First-principles data

| Compound | Space group | Functional | Remark | Result |
|---|---|---|---|---|
| copper vanadium telluride | P-43m, #215 | PBE | - | cell volume V (Z = 1) 210.8 Å³ |
| LiIrAl2 | Fm-3m, #225 | r2SCAN | - | cell volume V 217.2 Å³; number of formula units Z 4 |
| C14H14N4O4Zn | Cc | r²SCAN+rVV10 | - | cell volume V (148 atoms) 1493 Å³; volume per atom 10.09 Å³ |
| BeMgGe2N4 | Ama2, #40 | r2SCAN | - | cell volume V (Z = 4) 337.0 Å³ |
| Ba2PdHg3Ga4 | P-4m2, #115 | r²SCAN+SOC | - | cell volume V (10 atoms) 240.4 Å³ |
| bismuth manganese trioxide | Pnma, #62 | r2SCAN | - | cell volume V (Z = 4) 237.4 Å³ |
| Cd2PbO4 | Pbam, #55 | r2SCAN | - | cell volume V (Z = 2) 189.5 Å³ |
| Pd2Ag5 | C2/c, #15 | r2SCAN | - | cell volume V (28 atoms) 462.8 Å³; volume per atom 16.53 Å³ |
| Pd2Cd5Ag | Cmmm, #65 | LDA | - | cell volume V 273.1 Å³; number of formula units Z 2; volume per atom 17.07 Å³ |
| RbInBr2 | I41/amd | r²SCAN+rVV10 | - | cell volume V 600.6 Å³; number of formula units Z 4; volume per atom 37.54 Å³ |
| MoRuAl4 | Cmmm, #65 | PET-OMAD-S (machine-learned potential) | - | cell volume V 172.2 Å³; number of atoms in the cell 12; volume per atom 14.35 Å³ |
| WMnIrRh | I-4m2 | PBEsol | not the ground state | cell volume V 108.4 Å³; number of atoms in the cell 8 |
| In2NAs | P-4m2, #115 | PBEsol | - | cell volume V 167.9 Å³; number of atoms in the cell 8 |
| Ta2Au3 | I4/mmm, #139 | r2SCAN | - | cell volume V (10 atoms) 174.1 Å³ |
| NbCu2 | I4/mmm, #139 | PBEsol | - | cell volume V 80.59 Å³; number of formula units Z 2 |
| CoGaB | Pmma, #51 | r2SCAN | - | cell volume V 862.7 Å³; number of atoms in the cell 78 |